DFT results

(010) Ca2LuRuO6 surface (space group P2_1/c), O termination above O and Ca, from the bulk band edges; HSE06; surface ionization potential 6.76 eV
Hg2Zn3Se4Te (space group R3m), (010) surface, 6.3 Å film; MS-B86bl; surface ionization potential 5.36 eV